Crystal  Functional  Relative width of the superconducting gap distribution on the Fermi surface in r2SCAN, with any spin-orbit coupling correction [%]  Clean-limit λL (r2SCAN, SOC-corrected where applicable) [nm]  r2SCAN superconducting coherence length in the clean limit, including any spin-orbit correction [nm]  r2SCAN λ⟨ω²⟩ with spin-orbit correction where applied [meV²]  r2SCAN logarithmically averaged phonon energy ħω_log, with the spin-orbit coupling correction if any [meV]  Depairing current density Jd of the defect-free crystal [MA/cm²]
B1 zirconium(III) nitride  r²SCAN  46  30  56  1221  29.4  200.2